Simulation summary

An isolated sheet of trigonal Li$_2$PtBr$_6$ (space group P$\bar{3}$1m, no. 162) (3-layer-thick film) was studied in rVV10, where its cleavage energy E$_{cl}$ equals 0.25 J/m^2.
Within r²SCAN shifted to the HSE06 gap, AgCrHfS4 (space group P2/m) is found to have a calculated absorption onset energy minus bandgap of 0.12 eV, a photon energy at which the direct absorption coefficient reaches 10 μm⁻¹ of 2.35 eV, an absorption coefficient at 589 nm from direct transitions of 2.7 per μm and an ideal PCE at 0.5 μm absorber thickness (direct transitions only) of 23.2 %.
Within HSE, Na2CdGe2S6 (space group Cc) is found to have a calculated energy gap of 3.43 eV.
Within r²SCAN+rVV10, tetragonal Zr$_2$InBi$_2$ (space group P4/mbm, no. 127) is found to have an abs(C$_Q$) for In of 650 MHz, an In NQR frequency ν$_{NQR}$ (highest line) of 108 MHz, a bismuth electric field gradient (V$_{zz}$) of 27.3 ×10²¹ V/m², an asymmetry parameter of the electric field gradient at Bi of 0.13, an abs(C$_Q$) for Bi of 279 MHz and a Bi NQR frequency ν$_{NQR}$ (highest line) of 46.4 MHz.
hexagonal CdS(10$\bar{1}$0) covered by SrNb$_2$O$_6$(101) was studied in r²SCAN+rVV10, where its interfacial work of separation equals 0.56 J/m^2, its shortest film–substrate distance equals 2.26 Å and its interface dipole equals -0.38 eV.
a-Te-Ge-Se (28 at.% Ge and 12 at.% Se, balance Te) was studied in r²SCAN+rVV10 (remark: a learned potential made the glass; its conductivities tend to be high), where its Cahill minimum lattice thermal conductivity at 300 K equals 0.25 W/m-K, its Cahill minimum lattice thermal conductivity κ$_{min}$ at high temperature equals 0.25 W/m-K, its longitudinal sound velocity equals 2.24 km s⁻¹ and its transverse sound velocity v$_t$ equals 1.21 km s⁻¹.
Within r²SCAN, rhombohedral PtTi$_3$Se$_6$ (space group R$\bar{3}$, no. 148) is found to have a ħω_p (intraband, unscreened) of 2.08 eV, a lowest unscreened intraband plasma energy over electric-field directions of 1.99 eV, a lowest plasmon energy of 20.14 eV, a solar absorptivity of the opaque material of 54 %, a luminous transmittance of a 10 nm thick film of 40 % and a hyperbolic window width of 0.00 eV.
triclinic Cu$_3$AgIn$_2$ (space group P1, no. 1) was studied in PET-OMat-S (machine-learned potential) (remark: doubtful), where its VRH shear modulus G equals 35.16 GPa, its polycrystalline Young's modulus (Hill) equals 93.94 GPa, its maximum zone-centre vibrational frequency of the computational cell equals 280.4 cm-1, its ν$_{VRH}$ equals 0.336, its v$_L$ (polycrystal) equals 4.008 km s⁻¹ and its isotropic aggregate V$_S$ equals 1.992 km s⁻¹.
monoclinic Sr$_2$ZnCoO$_4$ (space group P2$_1$/c, no. 14) was studied in r²SCAN+U, where its theoretical density equals 5.49 g/cc and its energy relative to competing phases equals 1 meV/atom.
amorphous aluminum boron silicon calcium oxide (B/(Al+B+Si+Ca) = 0.2, Si/(Al+B+Si+Ca) = 0.11, Ca/(Al+B+Si+Ca) = 0.07) was studied in r²SCAN+rVV10 (remark: a learned potential made the glass), where its density (d) equals 2.851 g/cc, its E-modulus equals 111.704 GPa, its mean cation coordination number equals 4.308, its mean nearest-neighbour bond distance equals 1.787 Å and its ΔE$_{form}$ equals -3.066 eV per atom.
Within r²SCAN, orthorhombic La$_3$Al$_2$Sn$_3$ (space group Cmcm, no. 63) is found to have a DOS at E$_F$ with SOC of 0.49 per eV per atom.
trigonal GeO$_2$(10$\bar{1}$1) covered by Pt(111) was studied in r²SCAN+rVV10, where its shortest film–substrate distance equals 1.97 Å.